DFT results

| Crystal | Space group | Case | Functional | Remark | Result |
|---|---|---|---|---|---|
| orthorhombic ZnTl2KF5 | Immm | - | r2SCAN shifted to the HSE06 gap | - | threshold energy for direct absorption of 1 per micrometer 4.58 eV; calculated optical absorption onset relative to E_g 0.14 eV; threshold energy for direct absorption of 10 per micrometer 4.85 eV; direct optical absorption coefficient α at λ = 589 nm 0.00 per μm; theoretical maximum power conversion efficiency of a 0.5 μm thick solar cell from direct absorption 0.0 % |
| tetragonal Pd5Ca2P2(001) surface | P4/mmm | - | r2SCAN meta-GGA | - | surface formation energy 1.1 J/m2 |
| tetragonal La8Ge5P | I-4 | - | r2SCAN meta-GGA | - | bulk modulus B 54 GPa |
| hexagonal RuZr3Sc3Te2 | P-62m | - | r2SCAN meta-GGA | - | unscreened free-carrier plasma energy ħω_p 2.55 eV; smallest principal value of unscreened ħω_p 1.35 eV; lowest plasmon excitation energy 15.72 eV; localised surface plasmon Q factor (−ε_1/ε_2) for 633 nm light 0.13; percentage of solar radiation absorbed by an opaque slab 42 %; daylight transmittance of a 10 nm film 26 % |
| rhombohedral thorium nitride fluoride | R-3m | nitrogen interstitial (N(i)) | r2SCAN with HSE06 band edges | - | zero-phonon energy for electron capture at a centre of charge 0 2.28 eV; lattice relaxation energy for electron capture by the 0 charge state 1.04 eV; average phonon energy ⟨ħω⟩ for electron trapping at a defect of charge 0 68 meV; Huang–Rhys factor (lower bound) for electron capture in the 0 charge state 15.2; classical energy barrier to non-radiative electron capture by the defect in charge state 0 0.37 eV; luminescence band maximum for radiative capture of an electron by the defect with charge 0 1.23 eV |
| Ag2Cu3Al | P2/m | (001) surface, 13.1 Å film | HSE06 hybrid DFT | - | workfunction 4.6 eV |
| cubic Ti8CaSr7O24 | Pm-3m | - | r2SCAN meta-GGA | has imaginary modes | largest imaginary phonon frequency -94 1/cm; frequency of the highest phonon mode 849 1/cm |
| triclinic InSe3 | P1 | - | r2SCAN+rVV10 | - | Se–Se nearest-neighbor distance 2.39 Å; In–Se nearest-neighbor distance 2.56 Å |
| monoclinic Ge2SiS4 | P21/c | nitrogen-on-sulfur substitution (NS), 4e Wyckoff site, (x, y, z) = (0.19, 0.62, 0.71) | HSE06 hybrid DFT | - | (+1/0) donor level above the valence band 0.66 eV; (+1/0) donor level below the conduction band 2.39 eV; (0/-1) acceptor level above the valence band 0.76 eV; (0/-1) acceptor level below the conduction band 2.28 eV |
| tetragonal SnZr3O8 | I-42m | - | r2SCAN meta-GGA | - | calculated direct band gap with SOC 4.54 eV |
| tetragonal CoFe3 | P4/nmm | - | r2SCAN with spin–orbit coupling | - | m_orb(Co) for M ∥ c 0.060 Bohr magnetons; μ_orb of Co (spins ∥ a) 0.061 Bohr magnetons |
| orthorhombic Co2Yb2SiC | Immm | - | r2SCAN meta-GGA | - | maximum ρλ over the transport axes 69.0 ×10⁻¹⁶ Ω m² |
| orthorhombic Au13Pd3 | Amm2 | - | r2SCAN meta-GGA | - | formation energy from the elements -0.1 eV/atom |
| cubic CuNbTi2 | Fm-3m | fixed Ti2NbPd cell | HSE06 hybrid DFT | - | calculated VBM–CBM gap 0.0 eV |
| ScRuSi2 | Pnma | - | r2SCAN meta-GGA | - | D(E_F) 0.51 per eV per atom |
| Pt-site Zr at the interface of PtSi(110) with Si0.5Ge0.5(111) | - | 1.25×10¹⁴ atoms/cm² | r2SCAN meta-GGA | another sort of site lies lower; an idealized interface; this method failed its lab check | energy change on moving the impurity from the main interface site to the Si site in the bulk of Si0.5Ge0.5 2.95 eV; energy change on moving the impurity from the main interface site to the Ge site in the bulk of Si0.5Ge0.5 3.04 eV; energy relative to the main interface site (Si site, third atomic layer of PtSi) -0.72 eV; energy to move the impurity from the main interface site to the Pt site in the fourth atomic layer of PtSi 0.00 eV; energy change on moving the impurity from the main interface site to the Pt site in the bulk of PtSi 0.79 eV |
| orthorhombic AuS2Cl | C2221 | +1% uniaxial deformation along [100] | DFT-LDA | - | E_onset (α = 10 μm⁻¹) 1.278 eV; reflectivity at 589 nm 46.22 %; n(589 nm) 2.805; extinction coefficient κ (λ = 589 nm) 2.527; n(193 nm) 1.958; extinction coefficient κ (λ = 193 nm) 1.451 |
| trigonal VCsIO6 | P312 | - | r2SCAN shifted to the HSE06 gap | - | long-wavelength refractive index 1.89; optical dielectric constant 3.57; n(589 nm) 1.96; optical anisotropy Δn in the long-wavelength limit 0.197; birefringence (λ = 589 nm) 0.262; Abbe number V_d 14 |
| tetragonal Pt6FeCr | P4/mmm | - | r2SCAN meta-GGA | - | a-axis length 5.506 Å; c-axis lattice parameter 3.905 Å; ρ_calc 17.93 g/cm3; mean nearest-neighbor separation 2.745 Å; shortest center-to-vertex distance in the Pt coordination polyhedron 2.738 Å; longest Pt bond length in the first coordination shell 2.769 Å |
| Cs4CuSb2Br12 | C2/m | - | r2SCAN+U+rVV10 | - | modulus of the antimony nuclear quadrupole coupling e²Qq/h 43.5 MHz; highest pure quadrupole resonance frequency of antimony 12.6 MHz |
| hexagonal Zn2Pd6P | P-62m | - | r2SCAN meta-GGA | - | formation energy from the elements -0.5 eV/atom |
| orthorhombic TiMgN2 | Pnma | - | r2SCAN meta-GGA | - | convex hull distance ΔE_hull 36 meV atom⁻¹; E_coh 5.52 eV/atom; ρ_calc 3.64 g/cm3 |
| F-43m GaP(100) on P63mc ZnO(11-20) | - | - | r2SCAN+rVV10 with HSE06 band edges | - | hole barrier from GaP into ZnO 1.46 eV; electron barrier from ZnO into GaP 1.15 eV |
| tetragonal AuCa8As5 | I-4 | - | r2SCAN+rVV10 | - | splitting of the top two valence bands 0.00 eV |
| I4/mmm Ba2ZrS4(001) on P63mc ZnO(10-10) | - | - | r2SCAN+rVV10 | - | interfacial work of separation 1.50 J/m2; shortest film–substrate distance 2.33 Å; interfacial dipole -1.54 eV |
| triclinic C28H12F4N4O2S2 | P-1 | 3 GPa | DFT-LDA | doubtful: the gap is so narrow that the bands may be inverted | conduction-band effective mass 1.23 m_0 |
| orthorhombic PtRuV2 | Pmmm | 2/2 SL | SCAN+rVV10 | - | DOS within ~0.4 eV of E_F 1.026 states/eV per atom |
| rhombohedral Zn4AgAu3 | R-3m | [0001]–[11-20] shear strain: +1.12% | r2SCAN+D3(BJ)-ATM+SOC | - | DOS within ~0.2 eV of E_F 0.234 states/eV per atom |
| LuPd5As | P4/mmm | - | r2SCAN meta-GGA | - | Bader partial charge averaged over Lu sites 1.70 e; Bader partial charge averaged over Pd sites -0.36 e; Bader partial charge averaged over As sites 0.13 e |
| triclinic CuC10N2H8Cl4 | P-1 | - | HSE06 hybrid DFT | - | calculated direct band gap 3.47 eV |
| monoclinic Sc3Ca2Sb4 | P21/c | - | r2SCAN+rVV10 | - | maximum ρλ over the transport axes 84.6 ×10⁻¹⁶ Ω m²; charge-current spin polarization P_j 75 % |
| TlPr7V4O16(AsO4)4 | I-42m | - | HSE06 hybrid DFT | 4f levels left out | calculated band gap with SOC 3.34 eV |